Calculated properties

orthorhombic SmSeO3Cl (Pnma, No. 62), O-site N, on the 8d position, fractional coordinates 0.14, 0.58, 0.07
functional: r2SCAN with HSE06 band edges
zero-phonon line for electron capture in charge state 0: 3.74 eV
E_rel (e⁻ capture at q = 0): 1.13 eV
mean phonon energy ħω for electron capture at q = 0: 49 meV
Huang–Rhys factor S (lower bound, electron capture, q = 0): 23.2
photoluminescence peak energy for radiative recombination of a conduction-band electron with the defect in charge state 0: 2.62 eV

tetragonal InPd2Dy2 (P4/mbm, No. 127)
functional: r2SCAN with the coupling to phonons
linear specific heat coefficient γel (r2SCAN, incl. any SOC correction): 7.71 mJ/(mol K²)

triclinic AuSbCl6 (P-1, No. 2)
functional: r2SCAN+rVV10
E_form: -0.74 eV per atom

triclinic ordered AgSn0.5Si0.5Te2 (P1, No. 1)
functional: GGA-PBEsol
largest Te–ligand distance in the first coordination shell: 3.202 Å